DFT results

compound, symmetry, functional, electron effective mass [m₀]
KTlCO3, "C2/c, monoclinic", r²SCAN, 0.80
RbK2SeF, P4/mmm, r2SCAN+rVV10, 0.32
InSnAsO6, "P-31c, trigonal", r2SCAN+rVV10, 0.23
MgZnSe2, P3m1, mTASK, 0.21